Q: What does SevenNet-0 (machine-learned potential) give for SrRhGe2Si in I4mm?
A: The cell volume (10 atoms) is 198.0 Å³ and the volume per atom is 19.80 Å³.

Task: estimate the r2SCAN meta-GGA result for trigonal Bi2Mg4O9 in P-3c1, #165.
Answer: cell volume V (30 atoms) 344.4 Å³

Task: estimate the GAM result for trigonal KIrSe2 in P-3m1, #164.
Answer: unit cell volume 97.31 Å³ and number of formula units Z 1

Task: estimate the r2SCAN+rVV10 result for CsGaS2-mC16.
Answer: cell volume (Z = 4) 482.4 Å³

Task: estimate the DFT-LDA result for Th2N2Te in I4/mmm.
Answer: volume of the unit cell (10 atoms) 209.7 Å³

Task: estimate the HSE06 hybrid DFT result for rhombohedral Ca3SO6 in R-3, #148.
Answer: cell volume V (hexagonal axes) 335.8 Å³ and number of atoms in the cell 30

Task: estimate the r2SCAN meta-GGA result for cubic Sr4Re6O19 in Pn-3, #201.
Answer: unit-cell volume (58 atoms) 787.1 Å³

Q: What does r2SCAN meta-GGA give for monoclinic Ca5MnSe6 in C2/m, #12?
A: The unit cell volume is 605.4 Å³ and the number of atoms in the cell is 24.